When rock salt BaO is calculated with AFQMC on cohesion (with the RPA's size correction), the cohesive energy by AFQMC is 5.11 eV per atom and the share of the cohesive energy that comes from correlation is 40.2 %. When BaO (Fm-3m) is measured, the cohesive energy is 984 kJ/mol (heats of formation).